* CaPt2In3 in Pn-3m, #224: r²SCAN colour CIELAB (L*) 85, colour CIELAB (a*) 0.00, colour CIELAB (b*) 18, colour CIELAB (C*) 18
* NiPtBi6 in C2/m, #12: r2SCAN+rVV10 states at Fermi level with spin-orbit coupling 0.59 per eV per atom
* Zr4Cu3Ga in Pmm2: r²SCAN (remark: metallic, and in good metals electrons carry most of the heat) bulk over shear modulus 3.26, longitudinal sound speed 4.90 km/s, transverse sound speed 2.28 km/s, mean sound speed 2.57 km/s, Debye temperature 293 K, minimum lattice thermal conductivity 0.77 W/(m K)
* Zr2Mn7 in Cm, #8: r²SCAN net moment 0.6 μB/atom
* Cu4SnP10 in R3m, #160, H in an interstitial position (H_i): r2SCAN with HSE06 band edges transition level above valence band (+1/0) 0.77 eV, transition level below conduction band (+1/0) 0.27 eV, transition level above valence band (0/-1) 0.93 eV, transition level below conduction band (0/-1) 0.11 eV
* NbSn3S2Se6 in P3m1, on the lattice of NbMo3S2Se6: rVV10 (remark: without LO-TO splitting) top optical phonon 344 cm-1
* MnCoZn2 in I4/mmm, #139: r²SCAN states at the Fermi level per eV per atom of its element (Mn 3d) 0.27, states at the Fermi level per eV per atom of its element (Co 3d) 0.42, states at the Fermi level per eV per atom of its element (Zn 3d) 0.009
* Bi3O4Cl in C2/c, #15, calculated at 300 K: r²SCAN frequency below which heat is carried (50%) 39 cm-1, frequency below which heat is carried (90%) 271 cm-1
* ScCuSnS3 in P21/m, #11: HSE mean electron mass 0.57 m_e
* Ba3Zn2NpO9 in P-3m1, #164: r²SCAN magnetisation 0.055 T, spin polarisation at Fermi level -94 %
* Ti2Rh3 in I4/mmm, #139: r²SCAN energy of formation -0.8 eV/atom
* Ba2Mg3Zn in R-3m, #166: GGA-PBEsol density 3.788 g/cm³, mean distance to the nearest neighbour 3.348 Å, lattice constant a 6.338 Å, lattice constant c 15.61 Å, mean distance from the Zn site to its 6 nearest neighbours 3.181 Å
* Ag2CdGeSeTe3 in Cm, #8, uniaxial [100] strain of +1%: HSE computed band gap 0.6 eV
* Mg4Se3O in P-43m, #215, cell parameters taken from Mg4Te3O: GGA-PBEsol lowest optical phonon at the zone centre (negative if imaginary) 94.71 cm⁻¹
* A-type Y2O3 in P-3m1, O vacancy, site 1a at 0 0 0, in the growth that favours it most: r2SCAN with HSE06 band edges (remark: further charges may be stable) formation energy with Fermi level at valence band top (charge +2) -8.30 eV, formation energy with Fermi level at valence band top (charge +1) -3.53 eV, formation energy with Fermi level at valence band top (charge 0) 0.24 eV
* C6H2F4 in P21/c, at 8 GPa: HSE06+D3(BJ) (remark: without LO-TO splitting) top optical phonon 3358 cm-1
* Ba2Mg3AlSn4 in P-4m2: r²SCAN mean Bader basin volume (Ba) 29.8 Å³, mean Bader basin volume (Mg) 8.2 Å³, mean Bader basin volume (Al) 20.4 Å³, mean Bader basin volume (Sn) 45.7 Å³
* Ga2Al4O9 in C2/m, #12, temperature: 300, mass of: Ga, mass: 27.0: Boltzmann equation in the hybrid HSE06, with Ga's mass set to 27 share of the lattice thermal conductivity that is tunnelling between modes at 300 K by the Boltzmann equation in HSE06, with one element's mass changed 4.79 %, share of the heat-carrying phonons' scattering that is by four-phonon collisions at 300 K by the Boltzmann equation in HSE06, with one element's mass changed 3.4 %, free path beyond which half of the heat is carried at 300 K by the Boltzmann equation in HSE06, with one element's mass changed 72.4 nm, lattice thermal conductivity along a at 300 K by the Boltzmann equation in HSE06, with one element's mass changed 21.43 W/(m K), lattice thermal conductivity along b at 300 K by the Boltzmann equation in HSE06, with one element's mass changed 30.39 W/(m K), lattice thermal conductivity along c at 300 K by the Boltzmann equation in HSE06, with one element's mass changed 24.66 W/(m K)
* HfO2 in Pca21, #29, Ti–O complex (Ti_Hf–O_i): r²SCAN binding energy (positive if they attract) (Ti_Hf(0) + O_i(0) → Ti_Hf–O_i(0)) 0.36 eV, binding energy (positive if they attract) (Ti_Hf(0) + O_i(-2) → Ti_Hf–O_i(-2)) 0.19 eV, binding energy (positive if they attract) (Ti_Hf(-1) + O_i(-2) → Ti_Hf–O_i(-3)) -0.10 eV, binding energy (positive if they attract) (Ti_Hf(-2) + O_i(-2) → Ti_Hf–O_i(-4)) -0.37 eV
* K3VO3S in P21/m, #11, vacant K site (Va_K), Wyckoff position 2e (0.72, 0.25, 0.22), at the chemical potential limit most favorable to the defect: r2SCAN with HSE06 band edges (remark: further charges may be stable) formation energy with Fermi level in mid gap 0.57 eV
* PaCu4Ag in F-43m, #216: r²SCAN energy above hull 0.0 meV/atom, cohesive energy 4.21 eV/atom, density 11.01 g/cm³, formation energy with spin-orbit coupling -0.095 eV/atom
* Sr2PoBr2 in P-3m1: r2SCAN+rVV10 field gradient Vzz (Sr) 1.70 ×10²¹ V/m², field gradient's asymmetry (Sr) 0.00, quadrupole coupling size (Sr) 12.5 MHz, highest NQR line (Sr) 2.09 MHz, field gradient Vzz (Po) -6.24 ×10²¹ V/m², field gradient's asymmetry (Po) 0.00
* Cd4BeSe5 in I-4, at 300 K: r2SCAN+rVV10 median free path (heat carriers) 170 nm, median speed (heat carriers) 2.0 km/s, median lifetime (heat carriers) 70 ps
* BaSrCa2Se4 in P2/m, #10: r2SCAN+rVV10 shifted to the HSE06 gap refractive index at long wavelengths 2.23, electronic permittivity 4.97, refractive index at 589 nm 2.35, birefringence at long wavelengths 0.008, birefringence at 589 nm 0.013, Abbe number 14
* Ca2CeIr in Cmcm, #63: GGA-PBEsol volume 29 Å³/atom
* AgMgCo2F8 in Amm2, #38: r2SCAN+U mean spins with what they induce (Ag) 1 μB, mean spins with what they induce (Co) 3 μB
* SnAlSe in P4/nmm, #129: r²SCAN (remark: doubtful: it relaxed to a cell whose proportions differ from the given one's by over 8%) lowest optical phonon at the zone centre (negative if imaginary) -71.27 cm⁻¹
* Sc6CO3N2 in C2/m, #12: r²SCAN bulk modulus 192 GPa
* LaRh3B2 in P6/mmm, #191: r²SCAN compliances at 0 K (S11 + S12) 3.81 1/TPa, compliances at 0 K (S13) -2.45 1/TPa, compliances at 0 K (S33) 7.08 1/TPa
* half-Heusler ScAuSn in F-43m, interstitial Sc: r2SCAN with HSE06 band edges (remark: further charges may be stable) transition level above valence band (+3/+2) 0.14 eV, transition level below conduction band (+3/+2) 0.17 eV, transition level above valence band (+2/+1) 0.23 eV, transition level below conduction band (+2/+1) 0.07 eV, transition level above valence band (+1/0) 0.29 eV, transition level below conduction band (+1/0) 0.02 eV
* Ho4O4(BO3)Cl in P21/c, #14: r²SCAN elastic constant (C46) -7.3 GPa
* Pt2In2B in Immm: r²SCAN volume 17 Å³/atom